- intermetallic SrGa in Pnma: r2SCAN plasma energy 2.89 eV, root mean square (RMS) electron velocity on the Fermi surface 3.72 ×10⁵ m/s, interconnect figure of merit ρλ 23.2 ×10⁻¹⁶ Ω m², ħω_p,min 2.30 eV, max. plasma freq. 3.68 eV, product of resistivity and electron mean free path along the most favourable axis 14.6 ×10⁻¹⁶ Ω m²
- ZrRh6Ga5 in Cmmm: r2SCAN spectral reflectance R(λ) at 450 nm 48 %, spectral reflectance R(λ) at 550 nm 47 %, spectral reflectance R(λ) at 633 nm 47 %, spectral reflectance R(λ) at 650 nm 47 %
- BaPt2SnBi in P21/m, (101) surface: r2SCAN surface energy σ 0.74 J/m^2
- intermetallic Ti8Fe3Ni in P422: PBEsol (remark: without LO-TO splitting) top zone-centre optical mode 336 1/cm
- cubic nickel diselenide: r2SCAN mean atoms-in-molecules (AIM) charge on Ni 0.64 e, mean atoms-in-molecules (AIM) charge on Se -0.32 e
- intermetallic Sr2LaAg2 in P4/mbm: r2SCAN electric field gradient V_zz at Sr -3.54 ×10²¹ V/m², (V_xx − V_yy)/V_zz at the Sr site 0.81, Sr quadrupolar coupling magnitude 26.1 MHz, highest ν_NQR(Sr) 4.11 MHz, electric field gradient V_zz at La 3.20 ×10²¹ V/m², (V_xx − V_yy)/V_zz at the La site 0.00
- strontium palladium silicide (Sr4Pd3Si) in Pmm2: r2SCAN mean imaginary dielectric constant ε₂ due to interband transitions at wavelengths of 800 to 2500 nm 21
- Sm3BO3S3 in P-1, at 300 K: r2SCAN a-axis lattice thermal conductivity 3.7 W/m-K, lattice thermal conductivity along the b axis 2.8 W/m-K, κ_lat (c axis) 3.2 W/m-K